AlO$_{6}$Sc$_{3}$ (R$\bar{3}$) was studied in r2SCAN, where its calculated least direct gap equals 5.04 eV.
BaIrO$_{6}$Ti (P312) was studied in HSE06, where its calculated least direct gap equals 2.04 eV.
Within r2SCAN, F$_{6}$KSbTl$_{2}$ (P2$_{1}$/c) is found to have a calculated least direct gap of 3.55 eV and a calculated band gap with spin-orbit coupling of 3.23 eV.
AgP$_{2}$Se$_{6}$V (P1) was studied in r2SCAN+U+rVV10, where its calculated least direct gap equals 0.74 eV.